Computed values

| Compound | Space group | Theory | Isochoric heat capacity CV at T = 50 K [J/(mol K)] | Isochoric heat capacity CV at T = 100 K [J/(mol K)] | Isochoric heat capacity CV at T = 200 K [J/(mol K)] | Isochoric heat capacity CV at T = 298 K [J/(mol K)] | Isochoric heat capacity CV at T = 600 K [J/(mol K)] | Isochoric heat capacity CV at T = 1000 K [J/(mol K)] |
|---|---|---|---|---|---|---|---|---|
| Ba2SrTeO6 | #148 | DFT-r2SCAN | 58 | 111 | 172 | 203 | 235 | 244 |